Calculated properties

Formula, Symmetry, Theory, POP share of the total hole scattering rate at 600 K (pure crystal) [%], "p-type power factor anisotropy at 600 K (AMSET, best-axis peak over worst-axis value at the same doping)", Peak thermoelectric power factor (PF) for holes along the most favorable axis calculated with AMSET at 600 K [μW/(cm K²)], "σ (p = 10¹⁹ cm⁻³, 600 K, AMSET) [S/cm]", Hole mobility at p = 10¹⁹ cm⁻³ and 600 K (AMSET) [cm²/(V s)]
BeSiP2, I-42d, "AMSET without the carriers' screening of phonons (r²SCAN's bands fitted to HSE06's, with spin-orbit coupling)", 75, 1.0, 62.5, 93, 58
Ca3Si2P4, P21/c, "AMSET without the carriers' screening of phonons (r²SCAN's bands fitted to HSE06's, with spin-orbit coupling)", 98, 1.9, 5.6, 24, 15
BaCuScS₃, Cmcm, "AMSET without the carriers' screening of phonons (r²SCAN's bands fitted to HSE06's, with spin-orbit coupling)", 99, 4.0, 7.7, 10, 6